## PdAg5Sn2 (space group P3m1)
HSE results
density of electronic states g(E) within roughly 0.2 eV on either side of the Fermi level: 0.288 states/eV per atom

## Ir2Cu3 (space group R-3m), (10-11) surface, 9.2 Å film
HSE results
remark: doubtful: it includes the strain energy of another functional's geometry
surface energy: 2.26 J/m^2

## thulium oxide iodide (TmOI) (space group P4/nmm), O-site vacancy
r²SCAN+rVV10 with HSE06 band edges results
remark: further charges may be stable; 4f levels left out
E(2+/+) - E_VBM: 1.40 eV
E_CBM - E(2+/+): 2.87 eV
E(+/0) - E_VBM: 2.46 eV
donor ionization energy (+/0): 1.81 eV

## film of rock-salt ThGe (100) on orthorhombic NaAlF4 (010)
r²SCAN+rVV10 results
remark: this method failed a lab check: work of separation
work of separation: 0.35 J/m^2

## Na6IrO6 (space group R-3)
r²SCAN results
shortest Ir–O bond length: 1.96 Å
shortest Na–O bond length: 2.25 Å

## ZrRhIrGa (space group I-4m2)
r²SCAN results
electric field gradient V_zz at Ga: 0.84 ×10²¹ V/m²
Ga quadrupolar asymmetry parameter η_Q: 0.00
magnitude of the Ga quadrupole coupling constant: 3.49 MHz
highest-frequency Ga NQR line: 1.74 MHz

## Rb4TiO4 (space group P-1)
r²SCAN results
mean net atomic charge of Rb from Bader analysis: 0.82 e
mean net atomic charge of Ti from Bader analysis: 2.15 e
mean net atomic charge of O from Bader analysis: -1.36 e

## BiZnInS4 (space group Imma)
HSE06 with spin–orbit coupling results
σ/τ (undoped, 900 K): 0.0063 ×10¹⁸ per Ω m s

## SrCa2Zn (space group P4/mmm)
HSE12s results
minimum optical phonon frequency ω_min at the Γ point (imaginary modes negative): 56.96 cm^-1

## tetragonal strontium titanium oxide (space group I4/mcm), pair made of a substitutional Al impurity at the Ti site and H in an interstitial position
HSE results
remark: sensitive to the host's soft mode; the perfect host can distort, which the reference lacks
E(+/0) - E_VBM: 0.39 eV

## C6H4F4Br2P2 (space group P-1)
DFT-LDA results
average volume per atom: 14.0 Å^3/atom

## Li10Zn4O9 (space group P42/nmc)
r²SCAN results
energy above hull (E_hull): 0.0 meV atom⁻¹
E_coh: 3.94 eV atom⁻¹
mass per unit volume: 3.65 g/cc

## ordered Mg0.5Zn0.5CoIn2 (space group Pnnm)
r²SCAN results
remark: the magnetic order is undecided
magnetization M: 0.03 μB/atom

## ZrMoO4 (space group C2/m)
r²SCAN+U results
shortest Mo–O bond length: 2.01 Å
shortest Zr–O bond length: 2.10 Å

## Rb2MnCl2F4 (space group I4/mmm)
HSE results
theoretical electronic band gap: 3.20 eV

## NbPt4Be3 (space group P4/mmm)
r²SCAN results
unscreened free-carrier plasma energy ħω_p: 5.62 eV
minimum unscreened plasma energy over polarizations: 4.97 eV
energy of the lowest plasmon mode: 23.98 eV
plasmonic FOM (−Re ε/Im ε) at 633 nm: 0.10
solar absorptivity of the opaque material: 40 %
luminous transmittance T_lum for a 10 nm thin film: 21 %

## Ba2SrSeO6 (space group Fm-3m), substitutional K impurity at the Ba site
r²SCAN with HSE06 band edges results
remark: further charges may be stable
PL band width W(300 K) for electron capture by the 0 state: 0.70 eV

## MnC5O5I (space group Cmcm)
HSE results
theoretical E_g^dir: 3.84 eV
theoretical E_g^SOC: 3.51 eV
theoretical smallest same-k valence-to-conduction gap with SOC: 3.57 eV

## FeCoGe2 (space group Pm-3m)
r²SCAN results
formation energy: 0.19 eV atom⁻¹

## CaZr2SeO8 (space group Cmmm), on the lattice of CaZr2TeO8
GGA-PBEsol results
minimum optical phonon frequency ω_min at the Γ point (imaginary modes negative): 81.47 cm^-1

## Zr0.6Mg0.4Ox glass
r²SCAN+rVV10 results
remark: a learned potential made the glass
electronic dielectric constant ε_el: 4.14
ε_s: 22.2

## BaIn2O4 (space group P21/c), antisite In on the Ba sublattice, Wyck. 4e, frac. coords [0.25, 0.74, 0.31]
r²SCAN with HSE06 band edges results
remark: further charges may be stable
E(+/0) - E_VBM: 2.70 eV
donor ionization energy (+/0): 0.01 eV

## Mn2FeV3(PO4)6 (space group P1)
HSE results
theoretical E_g^dir: 1.82 eV

## TlPa3O8 (space group P-3m1)
r²SCAN+rVV10 results
average volume per atom: 14.8 Å^3/atom

## RhPdAl2 (space group P4/mmm)
r²SCAN results
interband imaginary permittivity ε″ at 0.5 eV: 74
interband imaginary permittivity ε″ at 0.75 eV: 29
interband imaginary permittivity ε″ at 1 eV: 15
interband imaginary permittivity ε″ at 1.25 eV: 9.8
interband imaginary permittivity ε″ at 1.5 eV: 6.7
interband imaginary permittivity ε″ at 2 eV: 7.1

## Ca5Pt3 (space group P63/mcm)
r²SCAN results
Pt 5d electron count per atom (filled states): 9.5
DOS-weighted average of E − E_F over occupied Pt 5d states: -2.90 eV

## LaNi3Tc4O12 (space group Im-3)
r²SCAN results
incompressibility: 222 GPa

## ordered Zr0.5Ti0.5Mn2 (space group R3m)
r²SCAN results
shortest Mn–Mn bond length: 2.48 Å
shortest Ti–Mn bond length: 2.88 Å
shortest Zr–Mn bond length: 2.90 Å

## h-lithium manganese borate
HSE results
ε_∞: 2.96
RI: 1.72
Δn: 0.049
reflectivity below the band gap: 0.070
high-frequency polarizability α_∞: 5.70 Å³ per formula unit

## Hf3C2N (space group P-3m1)
r²SCAN results
shear modulus μ: 202 GPa
E-modulus: 479 GPa

## RbNa6BiO6 (space group R-3m)
r²SCAN results
CBM effective mass: 0.39 m₀

## C2H4Se2 (space group Pna21)
r²SCAN+D3(BJ) results
theoretical min. direct gap: 1.882 eV